DFT results

At the DFT-r2SCAN level, IrCrVSi in F$\bar{4}$3m shows an absorption of a small sphere in water (400 to 700 nm) of 8.6 μm²/μm³ and an absorption of a small sphere in water (700 to 1350 nm) of 1.5 μm²/μm³.
At the DFT-r2SCAN level, Zn$_{3}$La$_{3}$Ge$_{2}$SbO$_{14}$ in P321 shows a hole mass (in the ab plane) of 8.8 m_e and a hole mass (along c) of 3.4 m_e.
According to DFT-r2SCAN, Ni$_{14}$FeTi in P4/mmm has a resistivity times mean free path along worst axis of 13.3 ×10⁻¹⁶ Ω m² and a spin polarisation of current of 40 %.
According to DFT-r2SCAN, IrSr$_{3}$LiO$_{6}$ in C2/c has an elastic constant (C46) of -1.4 GPa.
At the DFT-r2SCAN level, BeCu$_{2}$GeS$_{4}$ in I$\bar{4}$2m shows a mean electron mass of 0.47 m_e.
According to HISS, IrRh$_{2}$Sb in I4/mmm (remark: doubtful: the k-mesh, or the interpolation on it, may be too coarse) has a lowest optical phonon at the zone centre (negative if imaginary) of -179.6 cm⁻¹.
At the DFT-r2SCAN level, InPdHfMg in F$\bar{4}$3m shows a plasma frequency of 5.09 eV, a rms Fermi velocity of 7.29 ×10⁵ m/s and a resistivity times mean free path of 14.0 ×10⁻¹⁶ Ω m².
At the MS0 level, CdK$_{2}$Br$_{2}$Cl$_{2}$ in C2/m shows a theoretical smallest direct gap of 4.207 eV.
According to r2SCAN+rVV10, InBr3 in R-3 has a layer thickness between outermost nuclei of 3.11 Å, a layer strain when freed of 0.2 %, a layer spacing in the crystal of 6.30 Å and a shortest contact between layers of 3.89 Å.
At the DFT-r2SCAN level, Al$_{6}$Ga$_{2}$Sr in P4/mmm shows a width of hyperbolic range of 0.00 eV and a mean interband ε2 from 800 to 2500 nm of 50.
At the DFT-r2SCAN level, W$_{6}$Ti$_{7}$O$_{30}$ in P3 (remark: the magnetic order is undecided) shows a largest atomic moment of 0.40 μB, a magnetisation of 0.04 T, a size of the spin polarisation at Fermi level of 31 % and a lead of parallel spins over the best other order of 0.0 meV per magnetic atom.
At the r2SCAN+rVV10 level, Fm-3m NbN(100) on I41/amd YPO4(110) shows a shortest distance across of 2.32 Å and an interface dipole of -0.30 eV.
According to PET-OMAD-S (machine-learned potential), Rh$_{8}$Ir in I4/mmm has a lowest optical phonon at the zone centre (negative if imaginary) of 140.3 cm⁻¹.
According to DFT-r2SCAN, LiK$_{3}$P$_{2}$O$_{7}$ in C222$_{1}$ has an electronic permittivity of 2.33, an ionic permittivity of 3.88, a refractive index of 1.53, a birefringence of 0.012, a reflectance below the gap of 0.043 and an electronic polarisability of 13.7 Å³ per formula unit.
According to r2SCAN+rVV10, BiIn$_{2}$Ba in Cmcm has a reflectance (450 nm) of 54 %, a reflectance (550 nm) of 50 %, a reflectance (633 nm) of 45 % and a reflectance (650 nm) of 46 %.
According to r2SCAN+rVV10, amorphous Ta64Al19Hf17 oxide (remark: a learned potential made the glass; this method failed its lab check; its conductivities tend to be low) has a Allen-Feldman thermal conductivity (600 K) of 0.854 W/(m K).